1. ZnBaO₂ (space group R3̄m): SevenNet-l3i5 (machine-learned potential) unit cell volume (hexagonal axes, 12 atoms) 278.5 Å³
2. Hf₄Se₄TeS₃ (space group P3m1): rVV10 unit cell volume 308.7 Å³, number of formula units Z 1